DFT results

Task: estimate the r2SCAN+SOC result for the Sc<sub>3</sub>Ru<sub>2</sub>IrAl<sub>3</sub> (10-10) surface [P-62m, No. 189] (11.7 Å thick layer).
Answer: density of states within about 0.2 eV of the Fermi level 0.441 states/eV per atom

Task: estimate the optPBE-vdW result for GeSe<sub>2</sub> [P6<sub>3</sub>mc, No. 186] ((0001) in-plane biaxial strain of -4.5%).
Answer: density of states within about 0.2 eV of the Fermi level 0.376 states/eV per atom, energy relative to the unstrained cell 44.61 meV/atom and mean in-plane stress, positive in tension -6.901 GPa

Q: What does HSE06+D3(BJ) give for TaPt<sub>2</sub>SSe<sub>5</sub> [P3m1, No. 156]?
A: The density of states within about 0.2 eV of the Fermi level is 0.221 states/eV per atom.

Q: What does LDA give for TiAl<sub>2</sub> [Pmmn, No. 59] ((001) in-plane biaxial strain of +1.5%)?
A: The density of states within about 0.2 eV of the Fermi level is 0.724 states/eV per atom.

Q: What does LAK give for TiAgCo2 [P4/mmm] (remark: doubtful)?
A: The density of states within about 0.2 eV of the Fermi level is 0.526 states/eV per atom, the mean Fermi velocity is 3.356 10⁵ m/s, the spin polarisation near the Fermi level is -0.58 % and the largest spin moment on one atom is 1.536 μB.

Task: estimate the BEEF-vdW result for UPO [P4/nmm] (remark: doubtful).
Answer: density of states within about 0.2 eV of the Fermi level 1.216 states/eV per atom and spin polarisation near the Fermi level 77.39 %

Task: estimate the TASK result for the MgMnRhPt (110) surface [F-43m, No. 216] (8.6 Å thick layer).
Answer: density of states within about 0.2 eV of the Fermi level 0.425 states/eV per atom, spin polarisation near the Fermi level 5.62 % and largest spin moment on one atom 4.303 μB

Task: estimate the LDA result for Zr2V2CN3 [Cmmm] (on the lattice of Ti2V2CN3).
Answer: density of states within about 0.2 eV of the Fermi level 0.480 states/eV per atom

Task: estimate the r2SCAN result for Mg<sub>4</sub>RhPdGe<sub>2</sub> [P-6m2, No. 187].
Answer: density of states within about 0.2 eV of the Fermi level 0.170 states/eV per atom

Q: What does PBEsol give for TiNb5NiPt [Pmm2] (+1.5% biaxial strain in the (100) plane, other dimensions held)?
A: The density of states within about 0.2 eV of the Fermi level is 0.841 states/eV per atom, the energy relative to the unstrained cell is 10.77 meV/atom and the mean in-plane stress, positive in tension is 6.842 GPa.

Task: estimate the HSE06 result for the VPd<sub>2</sub>Cu (110) surface [P4/mmm, No. 123] (3.8 Å thick layer).
Answer: density of states within about 0.2 eV of the Fermi level 0.451 states/eV per atom, spin polarisation near the Fermi level 26.77 % and largest spin moment on one atom 2.400 μB

Q: What does mBEEF give for the Sc<sub>2</sub>SbS (11-20) surface [R3m, No. 160] (3.7 Å thick layer)?
A: The density of states within about 0.2 eV of the Fermi level is 0.626 states/eV per atom.

Task: estimate the r2SCAN result for hcp Cu [P63/mmc] (+1.5% biaxial strain in the (0001) plane).
Answer: density of states within about 0.2 eV of the Fermi level 0.309 states/eV per atom, mean Fermi velocity 10.06 10⁵ m/s, energy relative to the unstrained cell 4.457 meV/atom and mean in-plane stress, positive in tension 4.448 GPa